DFT results

| Compound | Symmetry | Method | Unit cell volume (Z = 1) [Å³] | Volume per atom [Å³] |
|---|---|---|---|---|
| SrPbTi2O6 | P4mm | r²SCANh | 122.0 | 12.20 |